Computed values

Crystal, Space group, Method, Remark, Total magnetic moment per formula unit [μB]
lithium tantalum oxide (LiTaO2), P6_3/mmc, HSE06 hybrid DFT, -, 0.00
TiFe2Co5 intermetallic, Pbam, r2SCAN meta-GGA, -, 12.98
brucite-type H2CoO2, -, r2SCAN meta-GGA, other calculations of this phase find no net moment, 3.0
calcium plutonium oxide (Ca3PuO6), R-3, r2SCAN+U, -, 2.0
copper scandium aluminum sulfide (Cu2ScAlS4), I-4, r2SCAN meta-GGA, -, 0.00
TiCoSn intermetallic, F-43m, r2SCAN meta-GGA, -, 0.56
PdZr2Se4, Pm, r2SCAN meta-GGA, -, 0.00
RuZn6 intermetallic, Pm-3, r2SCAN meta-GGA, -, 0.67
Zn3BeO4, Cm, HSE06 hybrid DFT, -, 0.00
Ti8ON4, P-4m2, r2SCAN meta-GGA, -, 0.00
VSi5C6, P3m1, HSE06 hybrid DFT, another spin order may be lower, 1.00
CrRh7 intermetallic, Fm-3m, r2SCAN meta-GGA, -, 1.70
Ni9CuZn8TlTe2, I-4m2, r2SCAN meta-GGA, the magnetic order is undecided, 0.71
CaBiBrCl, R-3m, r2SCAN+rVV10, -, 0.00
tantalum tungsten carbide (Ta2WC3), P6_3/mmc, r2SCAN meta-GGA, -, 0.00
Ca3HgTl intermetallic, I4mm, r2SCAN meta-GGA, -, 0.00
1T-silicon ditelluride, -, rev-vdW-DF2, -, 0.00
scandium osmium oxide (ScOsO4), P2_1/c, r2SCAN meta-GGA, -, 0.00
Pb2Se11, P1, r2SCAN+rVV10, -, 0.00
Co10NiCu intermetallic, P3m1, DFT (PBE), doubtful; another spin order may be lower, 17.32
Lu7Ag4Cu3S14, P3, r2SCAN meta-GGA, -, 0.00
A15 Nb3Sn, Pm-3n, DFT (PBEsol), -, 0.00
orthorhombic chromium vanadate, -, r2SCAN+rVV10, not the ground state, 3.0
Li3YPt2In2 intermetallic, R3m, r2SCAN meta-GGA, -, 0.00